First-principles data

Sn5As4S [I4/mmm] was studied in r2SCAN, where its ħω_p (intraband, unscreened) equals 6.73 eV, its smallest principal value of unscreened ħω_p equals 6.12 eV, its lowest bulk plasmon energy equals 16.07 eV, its −ε′/ε″ (633 nm) equals 0.08, its solar energy absorption of an opaque layer equals 29 % and its daylight transmittance of a 10 nm film equals 11 %. MgPd2In4 [R-3m] was studied in r2SCAN, where its ħω_p (intraband, unscreened) equals 6.61 eV, its smallest principal value of unscreened ħω_p equals 4.89 eV, its lowest bulk plasmon energy equals 11.43 eV, its −ε′/ε″ (633 nm) equals 1.7, its solar energy absorption of an opaque layer equals 22 % and its daylight transmittance of a 10 nm film equals 34 %. Y3GeS2 [Immm] was studied in r2SCAN, where its ħω_p (intraband, unscreened) equals 4.14 eV, its smallest principal value of unscreened ħω_p equals 3.94 eV, its lowest bulk plasmon energy equals 16.90 eV, its solar energy absorption of an opaque layer equals 60 %, its daylight transmittance of a 10 nm film equals 49 % and its spectral width of the hyperbolic regime equals 0.00 eV. Sc8CTe4S3 [R-3m] was studied in r2SCAN, where its ħω_p (intraband, unscreened) equals 2.10 eV, its smallest principal value of unscreened ħω_p equals 1.22 eV, its lowest bulk plasmon energy equals 17.79 eV, its solar energy absorption of an opaque layer equals 58 %, its daylight transmittance of a 10 nm film equals 46 % and its spectral width of the hyperbolic regime equals 0.00 eV. Within r2SCAN, Li2Mg2RhPdZn2 [P-4m2] is found to have a ħω_p (intraband, unscreened) of 6.56 eV, a smallest principal value of unscreened ħω_p of 6.33 eV, a lowest bulk plasmon energy of 12.90 eV, a −ε′/ε″ (633 nm) of 1.3, a solar energy absorption of an opaque layer of 25 % and a daylight transmittance of a 10 nm film of 39 %. Within r2SCAN, Hf2AlSn [P21/m] is found to have a ħω_p (intraband, unscreened) of 3.53 eV, a smallest principal value of unscreened ħω_p of 2.86 eV, a lowest bulk plasmon energy of 16.61 eV, a solar energy absorption of an opaque layer of 49 %, a daylight transmittance of a 10 nm film of 26 % and a spectral width of the hyperbolic regime of 0.00 eV. Within r2SCAN, Y4MgPdZn2 [R-3m] is found to have a ħω_p (intraband, unscreened) of 3.31 eV, a smallest principal value of unscreened ħω_p of 3.12 eV, a lowest bulk plasmon energy of 12.07 eV, a solar energy absorption of an opaque layer of 44 %, a daylight transmittance of a 10 nm film of 31 % and a spectral width of the hyperbolic regime of 0.00 eV. Sn2GeAsP2 [Fmm2] was studied in r2SCAN, where its ħω_p (intraband, unscreened) equals 6.89 eV, its smallest principal value of unscreened ħω_p equals 2.50 eV, its lowest bulk plasmon energy equals 16.75 eV, its solar energy absorption of an opaque layer equals 39 %, its daylight transmittance of a 10 nm film equals 19 % and its spectral width of the hyperbolic regime equals 0.69 eV. Zr2IrGa2 [P4/mbm] was studied in r2SCAN, where its ħω_p (intraband, unscreened) equals 3.13 eV, its smallest principal value of unscreened ħω_p equals 2.56 eV, its lowest bulk plasmon energy equals 16.40 eV, its solar energy absorption of an opaque layer equals 48 %, its daylight transmittance of a 10 nm film equals 22 % and its spectral width of the hyperbolic regime equals 0.00 eV. ordered Ta0.5Nb0.5Pt7 [P4/mmm] was studied in r2SCAN, where its ħω_p (intraband, unscreened) equals 4.66 eV, its smallest principal value of unscreened ħω_p equals 3.56 eV, its −ε′/ε″ (633 nm) equals 0.33, its solar energy absorption of an opaque layer equals 32 %, its daylight transmittance of a 10 nm film equals 13 % and its spectral width of the hyperbolic regime equals 0.00 eV. Within r2SCAN, YRhAgAu [Pmmm] is found to have a ħω_p (intraband, unscreened) of 3.44 eV, a smallest principal value of unscreened ħω_p of 3.30 eV, a lowest bulk plasmon energy of 11.18 eV, a solar energy absorption of an opaque layer of 42 %, a daylight transmittance of a 10 nm film of 17 % and a spectral width of the hyperbolic regime of 0.00 eV. ScTiGa2 [P4/mmm] was studied in r2SCAN, where its ħω_p (intraband, unscreened) equals 4.17 eV, its smallest principal value of unscreened ħω_p equals 2.67 eV, its lowest bulk plasmon energy equals 14.72 eV, its solar energy absorption of an opaque layer equals 46 %, its daylight transmittance of a 10 nm film equals 28 % and its spectral width of the hyperbolic regime equals 0.00 eV. MgAg2Ga [P4/mmm] was studied in r2SCAN, where its ħω_p (intraband, unscreened) equals 8.45 eV, its smallest principal value of unscreened ħω_p equals 8.16 eV, its lowest bulk plasmon energy equals 10.19 eV, its −ε′/ε″ (633 nm) equals 2.0, its solar energy absorption of an opaque layer equals 18 % and its daylight transmittance of a 10 nm film equals 34 %. MgRuPdSn [F-43m] was studied in r2SCAN, where its ħω_p (intraband, unscreened) equals 4.69 eV, its lowest bulk plasmon energy equals 17.45 eV, its −ε′/ε″ (633 nm) equals 0.25, its solar energy absorption of an opaque layer equals 45 %, its daylight transmittance of a 10 nm film equals 38 % and its average interband dielectric loss factor ε″ over the 800–2500 nm band equals 27. TiNbSi2Sb2 [P4mm] was studied in r2SCAN, where its ħω_p (intraband, unscreened) equals 3.02 eV, its smallest principal value of unscreened ħω_p equals 1.97 eV, its lowest bulk plasmon energy equals 18.51 eV, its solar energy absorption of an opaque layer equals 50 %, its daylight transmittance of a 10 nm film equals 17 % and its spectral width of the hyperbolic regime equals 0.00 eV. Within r2SCAN, Hf6RhGa2 [P-62m] is found to have a ħω_p (intraband, unscreened) of 3.79 eV, a smallest principal value of unscreened ħω_p of 2.38 eV, a lowest bulk plasmon energy of 16.14 eV, a solar energy absorption of an opaque layer of 44 %, a daylight transmittance of a 10 nm film of 24 % and a spectral width of the hyperbolic regime of 0.00 eV. Within r2SCAN, Ca4NiZn3 [Pmm2] is found to have a ħω_p (intraband, unscreened) of 4.09 eV, a smallest principal value of unscreened ħω_p of 2.93 eV, a −ε′/ε″ (633 nm) of 0.91, a solar energy absorption of an opaque layer of 30 %, a daylight transmittance of a 10 nm film of 41 % and an average interband dielectric loss factor ε″ over the 800–2500 nm band of 30. ScMg2Ga6 [P6/mmm] was studied in r2SCAN, where its ħω_p (intraband, unscreened) equals 6.71 eV, its smallest principal value of unscreened ħω_p equals 6.58 eV, its lowest bulk plasmon energy equals 14.12 eV, its −ε′/ε″ (633 nm) equals 0.41, its solar energy absorption of an opaque layer equals 25 % and its daylight transmittance of a 10 nm film equals 11 %. Ba2RhAg [P21/m] was studied in r2SCAN, where its ħω_p (intraband, unscreened) equals 1.82 eV, its smallest principal value of unscreened ħω_p equals 1.48 eV, its lowest bulk plasmon energy equals 7.93 eV, its solar energy absorption of an opaque layer equals 49 %, its daylight transmittance of a 10 nm film equals 29 % and its spectral width of the hyperbolic regime equals 0.00 eV. ZrAl2B6 [P6/mmm] was studied in r2SCAN, where its ħω_p (intraband, unscreened) equals 5.50 eV, its smallest principal value of unscreened ħω_p equals 4.60 eV, its solar energy absorption of an opaque layer equals 46 %, its daylight transmittance of a 10 nm film equals 34 %, its spectral width of the hyperbolic regime equals 0.00 eV and its average interband dielectric loss factor ε″ over the 800–2500 nm band equals 22. Within r2SCAN, ZrSi2 (zirconium disilicide) [Pnma] is found to have a ħω_p (intraband, unscreened) of 2.43 eV, a smallest principal value of unscreened ħω_p of 2.20 eV, a lowest bulk plasmon energy of 18.08 eV, a solar energy absorption of an opaque layer of 45 %, a daylight transmittance of a 10 nm film of 19 % and a spectral width of the hyperbolic regime of 0.00 eV. Within r2SCAN, La2Ni3AlGe4 [P-4m2] is found to have a ħω_p (intraband, unscreened) of 4.17 eV, a smallest principal value of unscreened ħω_p of 2.37 eV, a lowest bulk plasmon energy of 15.13 eV, a solar energy absorption of an opaque layer of 47 %, a daylight transmittance of a 10 nm film of 29 % and a spectral width of the hyperbolic regime of 0.00 eV. Within r2SCAN, Hf7Co2Sn2 [Imm2] is found to have a ħω_p (intraband, unscreened) of 3.49 eV, a smallest principal value of unscreened ħω_p of 1.38 eV, a lowest bulk plasmon energy of 17.00 eV, a solar energy absorption of an opaque layer of 45 %, a daylight transmittance of a 10 nm film of 25 % and a spectral width of the hyperbolic regime of 0.00 eV. Within r2SCAN, Ba8IrPdPt2 [Cmmm] is found to have a ħω_p (intraband, unscreened) of 1.89 eV, a smallest principal value of unscreened ħω_p of 1.83 eV, a lowest bulk plasmon energy of 6.95 eV, a −ε′/ε″ (633 nm) of 0.31, a solar energy absorption of an opaque layer of 56 % and a daylight transmittance of a 10 nm film of 51 %. Within r2SCAN+rVV10, BaSrIrSi [R3m] is found to have a ħω_p (intraband, unscreened) of 3.37 eV, a smallest principal value of unscreened ħω_p of 1.37 eV, a lowest bulk plasmon energy of 10.88 eV, a −ε′/ε″ (633 nm) of 0.05, a solar energy absorption of an opaque layer of 48 % and a daylight transmittance of a 10 nm film of 42 %. Within r2SCAN, NiPtZn2 [Fm-3m] is found to have a ħω_p (intraband, unscreened) of 6.63 eV, a lowest bulk plasmon energy of 13.98 eV, a −ε′/ε″ (633 nm) of 0.11, a solar energy absorption of an opaque layer of 35 %, a daylight transmittance of a 10 nm film of 25 % and an average interband dielectric loss factor ε″ over the 800–2500 nm band of 21. Ba2NiAu [Amm2] was studied in r2SCAN, where its ħω_p (intraband, unscreened) equals 3.29 eV, its smallest principal value of unscreened ħω_p equals 2.41 eV, its lowest bulk plasmon energy equals 4.49 eV, its width of the transparency window above the plasmon equals 0.00 eV, its −ε′/ε″ (633 nm) equals 0.02 and its solar energy absorption of an opaque layer equals 47 %. Within r2SCAN, La3Cu2Au4 [C2/m] is found to have a ħω_p (intraband, unscreened) of 4.62 eV, a smallest principal value of unscreened ħω_p of 3.91 eV, a lowest bulk plasmon energy of 11.48 eV, a −ε′/ε″ (633 nm) of 1.3, a solar energy absorption of an opaque layer of 35 % and a daylight transmittance of a 10 nm film of 49 %. Within r2SCAN, LaNi5Si2 [Immm] is found to have a ħω_p (intraband, unscreened) of 3.18 eV, a smallest principal value of unscreened ħω_p of 2.56 eV, a lowest bulk plasmon energy of 15.52 eV, a −ε′/ε″ (633 nm) of 0.37, a solar energy absorption of an opaque layer of 39 % and a daylight transmittance of a 10 nm film of 30 %. Within r2SCAN, CaScAl2 [P4/mmm] is found to have a ħω_p (intraband, unscreened) of 4.24 eV, a smallest principal value of unscreened ħω_p of 3.95 eV, a lowest bulk plasmon energy of 13.19 eV, a solar energy absorption of an opaque layer of 44 %, a daylight transmittance of a 10 nm film of 19 % and a spectral width of the hyperbolic regime of 0.00 eV. Within r2SCAN, WNiPt6 [I4/mmm] is found to have a ħω_p (intraband, unscreened) of 4.55 eV, a smallest principal value of unscreened ħω_p of 4.05 eV, a −ε′/ε″ (633 nm) of 0.33, a solar energy absorption of an opaque layer of 30 %, a daylight transmittance of a 10 nm film of 13 % and a spectral width of the hyperbolic regime of 0.00 eV. Within r2SCAN, CrRh2Zn [Fm-3m] is found to have a ħω_p (intraband, unscreened) of 2.54 eV, a −ε′/ε″ (633 nm) of 0.06, a solar energy absorption of an opaque layer of 38 %, a daylight transmittance of a 10 nm film of 14 % and an average interband dielectric loss factor ε″ over the 800–2500 nm band of 50.